Calculated properties

crystal, space group, functional, result
Zr₆MnCu, I4/mmm, r²SCAN+SOC, m_orb(Cu) for M ∥ c -0.003 μB; m_orb(Cu) for M ∥ a 0.001 μB
Nb₄FeNi, P4/mcc, r2SCAN, V_zz(Ni) 2.10 ×10²¹ V/m²; (V_xx − V_yy)/V_zz at the Ni site 0.00; Ni quadrupolar coupling constant C_Q (absolute value) 8.23 MHz; highest ν_NQR(Ni) 4.12 MHz